Q: What does Boltzmann equation in PBEsol give for beta-CdUO4?
A: The mean lattice thermal conductivity in PBEsol at 300 K is 8.80 W/(m K).

Task: estimate the Boltzmann equation in PBEsol result for double perovskite Sr2CoNbO6 in #225 (temperature: 300).
Answer: mean lattice thermal conductivity in PBEsol at 300 K 7.41 W/(m K)